Calculated properties

TcCo2In4 (No. 123) by DFT (r2SCAN) => ρ_calc 8.96 g cm⁻³, E_compound − E_competing phases 191 meV per atom, cohesive energy (E_coh) 3.50 eV per atom, density of states at the Fermi level 0.50 per eV per atom